Crystal; Symmetry; Theory; Result
ordered Sn0.4Ge0.6Se0.6Te0.4; R3m; PBE; unit cell volume (hexagonal axes, 30 atoms) 831.1 Å³
tantalum pentafluoride; I4/m; PET-OMat-S+D3(BJ) (machine-learned potential); cell volume V (Z = 2) 176.0 Å³
SrNi2Ge2; I4/mmm; LDA; unit cell volume (Z = 2) 168.5 Å³
Ti2MoZn; P4/mmm; r2SCAN; unit cell volume (4 atoms) 62.72 Å³
Sc3Cu4Si4; Immm; r2SCAN; "cell volume (22 atoms) 327.6 Å³; volume per atom 14.89 Å³"
TmMg2; I4/mmm; r2SCAN; "cell volume V 452.0 Å³; number of formula units Z 6"
CrAu2; P6/mmm; PBE; "conventional cell volume 52.23 Å³; number of atoms in the cell 3"
V2WSi3Ge3; C2; HSE06; unit cell volume (Z = 2) 244.3 Å³